Simulation summary

Formula  Symmetry  Case  Functional  E_vac − E_CBM [eV]
Ba2Ti7O16  R-3  (11-23) surface, ending in 2 O over 3 O, from the bulk band edges  DFT (r2SCAN)  3.3
LaY₃O₆  C2, No. 5  (0 0 1)-oriented surface, YO₂ termination above YO, from the bulk band edges  DFT (r2SCAN)  0.8
Fe₂HfF₈  I4̄2m, No. 121  (1 1 0)-oriented surface, 10.4 Å slab  hybrid DFT (HSE06)  3.5
LuCuS₂  P3m1, No. 156  (202̄1)-oriented surface, S termination above Lu, from the bulk band edges  hybrid DFT (HSE06)  3.4
tusionite (MnSn(BO₃)₂)  -  (0001)-oriented surface, half a plane of Mn termination above BO₃, from the bulk band edges  r²SCAN+U  1.8
FePb₂C₆N₆  P3̄, No. 147  two-dimensional crystal, 2-layer-thick film  r²SCAN+rVV10  0.8
RuAsSe  P21  (100) surface, 11.2 Å film  mTASK  4.5
ZnInAsTe  R3m  (11-20) surface, 10.7 Å film  hybrid DFT (HSE06)  4.0
Cs₄B₉S₉  P1̄, No. 2  (0 0 1)-oriented surface, Cs termination above S and Cs, from the bulk band edges  DFT (r2SCAN)  1.2
WMo₂Se₆  -  neutral antisite selenium on the molybdenum sublattice (Se_Mo) (site 1 of 2) in a sheet, periodic cell with 27 atoms  DFT (PBEsol)  4.7
La3CoGaS7  P63  (10-10) surface, ending in half a plane of Co over S, S, LaS, LaS, GaS, La, S, S, S, S, La, GaS, LaS, LaS, S, S and 2 Co, from the bulk band edges  DFT (r2SCAN)  4.4
Ca2V3O8  C2/m  (110) surface, ending in O over O and CaV, from the bulk band edges  hybrid DFT (HSE06)  3.5